crystal; space group; method; remark; result
tetragonal CsMn6Ir4As2; I4/mmm; DFT-r2SCAN; -; "density 9.89 g/cm³; energy above competing phases 17 meV/atom; cohesive energy 4.69 eV/atom; states at Fermi level 0.42 per eV per atom"
hexagonal Ca5(PO4)3Br; P63/m; DFT-r2SCAN; -; "field gradient Vzz (P) 0.99 ×10²¹ V/m²; field gradient's asymmetry (P) 0.76; field gradient Vzz (Br) -0.46 ×10²¹ V/m²; field gradient's asymmetry (Br) 0.00; quadrupole coupling size (Br) 3.45 MHz; highest NQR line (Br) 1.73 MHz"
hexagonal K2CdZnP2; P-6m2; DFT-PBEsol; -; "elastic constant C33 40.25 GPa; elastic constant C44 15.91 GPa; Poisson's ratio (Hill average) 0.230; longitudinal speed of sound in a polycrystal 4.473 km/s; transverse speed of sound in a polycrystal 2.648 km/s; elastic Debye temperature 296.1 K"
orthorhombic AgScHfO4(011) slab; Pmc21; DFT-r2SCAN; may be polar; surface energy 1.1 J/m²